Simulation summary

When WN (P63/mmc) is calculated with DFT-PBE, the unit cell volume is 40.86 Å³, the number of formula units Z is 2 and the volume per atom is 10.21 Å³.